formula & symmetry & functional & largest sphere-integrated Ni moment magnitude [μ_B] \\
\hline
Sr2Ni(BO3)2 & C2/m & HSE06 hybrid DFT & 1.74 \\